Simulation summary

- NASICON-type RbSn$_2$P$_3$O$_{12}$: PET-MAD-S 1.6 (machine-learned potential) cell volume (hexagonal axes) 1448 Å³, number of atoms in the cell 108, volume per atom 13.40 Å³
- monoclinic PdAu$_3$Cu$_2$Sn$_8$ [Pm, #6]: PET-MAD-S 1.6 (machine-learned potential) cell volume (14 atoms) 311.1 Å³